Calculations on InSe₂Ta (P6̄m2) with PET-OMAD-S (machine-learned potential) yield a cell volume (4 atoms) of 91.50 Å³.
With PET-MAD-S 1.6+D3(BJ) (machine-learned potential), we obtain for AgAsCl₆Fr₂ (Fm3̄m) a cell volume of 1113 Å³ and a number of formula units Z of 4.
With DFT-PBEsol, we obtain for MgNi4Ga3 (R-3m) a cell volume (hexagonal axes, 24 atoms) of 292.6 Å³.
Calculations on ZnAlAsS (Pmn21) with hybrid DFT (HSE06) yield a cell volume of 171.4 Å³ and a number of formula units Z of 2.
With DFT (r2SCAN), we obtain for CoZnGe (F-43m) a cell volume (12 atoms) of 172.2 Å³.
Calculations on K3Na3AsP2H3 (R3) with hybrid DFT (HSE06) yield a cell volume (hexagonal axes) of 858.0 Å³ and a number of atoms in the cell of 36.
With DFT-PBE, we obtain for AlCo₈Cr₄Ga₃ (R3̄m) a cell volume (hexagonal axes) of 560.6 Å³ and a number of formula units Z of 3.
With DFT (LDA), we obtain for ordered KTa₀.₅Nb₀.₅O₃ (Fm3̄m) a cell volume of 491.0 Å³, a number of atoms in the cell of 40 and a volume per atom of 12.27 Å³.
With DFT (r2SCAN), we obtain for Ca₂Ni₃RuSi₄ (P4̄m2) a cell volume (Z = 1) of 152.9 Å³.
With PET-MAD-S 1.6+D3(BJ) (machine-learned potential), we obtain for rock salt HNa a cell volume (Z = 4) of 104.9 Å³.
Calculations on Cl₃Fe (C2/c) with r2SCAN+U+rVV10 yield a cell volume (16 atoms) of 387.4 Å³ and a volume per atom of 24.21 Å³.
Calculations on GaIn₅N₆ (P31m) with PET-OMat-S+D3(BJ) (machine-learned potential) yield a cell volume of 179.5 Å³ and a number of atoms in the cell of 12.
With DFT-PBEsol, we obtain for BaCl₆Si (Fm3̄m) a cell volume (32 atoms) of 1132 Å³ and a volume per atom of 35.37 Å³.
With r2SCAN+rVV10, we obtain for AuCl (Cmcm) a cell volume (Z = 4) of 190.1 Å³ and a volume per atom of 23.76 Å³.
With DFT-PBEsol, we obtain for Al7PAs2Sb4 (R3m) a cell volume (hexagonal axes, Z = 3) of 1096 Å³.
Calculations on AsAu₂Ba₂Sn (P6̄m2) with MACE-MPA-0 (machine-learned potential) yield a cell volume (Z = 1) of 182.8 Å³.
With DFT (r2SCAN), we obtain for FH₁₁La₄ (Cm) a cell volume of 397.1 Å³ and a number of formula units Z of 2.
Calculations on Ru3Ni (P-6m2) with DFT (LDA) yield a cell volume of 49.99 Å³ and a number of atoms in the cell of 4.
With DFT (r2SCAN), we obtain for Ag6V2O7 (P1) a cell volume (Z = 1) of 217.1 Å³.
Calculations on PbTe (Fm-3m) with r2SCAN+rVV10 yield a cell volume (Z = 4) of 273.4 Å³.
With r2SCAN+D3(BJ), we obtain for NaLiCd2I6 (Cm) a cell volume of 742.6 Å³ and a number of atoms in the cell of 20.
With hybrid DFT (HSE06), we obtain for MgS₂Zn (R3m) a cell volume (hexagonal axes) of 256.3 Å³ and a number of formula units Z of 3.
Calculations on Br₃Sb (R3̄c) with r2SCAN+rVV10 yield a cell volume (hexagonal axes) of 767.0 Å³ and a number of formula units Z of 6.
Calculations on Ta3TiCo2 (Fmm2) with r2SCAN-L yield a cell volume (Z = 4) of 365.1 Å³ and a volume per atom of 15.21 Å³.
With DFT-PBEsol, we obtain for PtSnZr (P6̄2m) a cell volume (9 atoms) of 175.5 Å³.
Calculations on BiCsSSe (R3m) with PET-OMat-S (machine-learned potential) yield a cell volume (hexagonal axes) of 397.3 Å³ and a number of formula units Z of 3.
Calculations on K2InH2(BH4) (P21/m) with r2SCANh yield a cell volume of 671.2 Å³ and a number of formula units Z of 4.
Calculations on α-cristobalite-like CO₂ with DFT-PBEsol yield a cell volume of 90.62 Å³, a number of formula units Z of 4 and a volume per atom of 7.552 Å³.
With r2SCAN+SOC, we obtain for Sc4CS2 (Cmmm) a cell volume (14 atoms) of 257.9 Å³.
Calculations on inverse weberite ZnFeF₅·2H₂O with r2SCAN+U yield a cell volume (Z = 4) of 522.1 Å³.
Calculations on ordered In₀.₅Ga₀.₂₅Al₀.₂₅N (I4̄) with GFN1-xTB (tight binding) yield a cell volume of 234.5 Å³ and a number of atoms in the cell of 16.
Calculations on AlBiO₃ (Pnma) with DFT (r2SCAN) yield a cell volume (Z = 4) of 216.6 Å³ and a volume per atom of 10.83 Å³.